Computed values

Mg3Sc4Al [P4/mmm]
functional: MS-B86bl
volume of the conventional unit cell: 181.4 Å³
number of atoms in the cell: 8

Ca2AsI [R3m]
functional: DFT-r2SCAN
volume of the conventional unit cell (hexagonal axes): 380.6 Å³
number of formula units Z: 3

CaHg2Se3 [Imm2]
functional: r2SCAN+rVV10
volume of the conventional unit cell: 370.8 Å³
number of formula units Z: 2

Tl4CdHgSe4 [P2/m]
functional: DFT-PBEsol
volume of the conventional unit cell: 287.7 Å³
number of formula units Z: 1